First-principles data

Task: estimate the PBEsol result for the (11-20) SSn5Te4 surface (R-3m, rhombohedral) (8.8 Å thick film).
Answer: E_vac − E_VBM 4.53 eV

Task: estimate the r²SCAN+D4 result for the (110) surface of P4Se5 (Pna21).
Answer: E_vac − E_VBM 5.82 eV

Task: estimate the HSE06 result for the (001) Au2CuF8 surface (P21/c, monoclinic) (terminated by half a plane of Au2F6, with F beneath, from the bulk band edges).
Answer: E_vac − E_VBM 9.90 eV

Task: estimate the r²SCAN+rVV10 result for the (01-18) PbSnTe2 surface (R3m, rhombohedral) (Sn-terminated, with Te beneath, from the bulk band edges).
Answer: E_vac − E_VBM 4.30 eV

Q: What does HSE06 give for the (100) AlMgO5P surface (P21/c, monoclinic) (Mg-terminated, with O beneath, from the bulk band edges)?
A: The E_vac − E_VBM is 9.61 eV.

Task: estimate the r²SCAN+rVV10 result for the (0001) Bi2SrTe4 surface (R-3m, rhombohedral).
Answer: E_vac − E_VBM 5.88 eV

Q: What does HSE06 give for the (011) CuK2NbS4 surface (Fddd, orthorhombic) (K-terminated, with S beneath, from the bulk band edges)?
A: The E_vac − E_VBM is 4.85 eV.

Q: What does LDA give for the (100) As4Mg2SiSn surface (I-4, tetragonal) (12.0 Å thick film)?
A: The E_vac − E_VBM is 4.88 eV.